Calculated properties

| Compound | Symmetry | Functional | Remark | Result |
|---|---|---|---|---|
| 1T-S₂Zr | - | HSE06 + SOC | - | undoped Seebeck coefficient (a, 900 K) -582 μV/K; undoped Seebeck coefficient (c, 900 K) 881 μV/K |
| RuB2 | Pmmn | r2SCAN + SOC | The undoped crystal's own electrons and holes change the coefficient by 10 μV/K or more up to 10²¹ per cm³ at 300 K, up to 10²¹ at 600 K and up to 10²¹ at 900 K, and the second set's often at heavier doping and lower temperature too. Those values, of which some even have their sign reversed, hang on the overlap, and on giving electrons and holes the same relaxation time. r2SCAN can close a real gap. HSE06 gives these bands no gap | undoped Seebeck coefficient (a, 300 K) 3 μV/K; undoped Seebeck coefficient (a, 600 K) 6 μV/K; undoped Seebeck coefficient (a, 900 K) 8 μV/K; undoped Seebeck coefficient (b, 300 K) 3 μV/K; undoped Seebeck coefficient (b, 600 K) 4 μV/K; undoped Seebeck coefficient (b, 900 K) 5 μV/K |
| AgScSe2 | P-3m1 | HSE06 + SOC | - | undoped Seebeck coefficient (a, 900 K) 145 μV/K; undoped Seebeck coefficient (c, 900 K) 401 μV/K |
| CuAuGa2S4 | I-4 | HSE06 + SOC | - | undoped Seebeck coefficient (a, 900 K) -673 μV/K; undoped Seebeck coefficient (c, 900 K) -648 μV/K |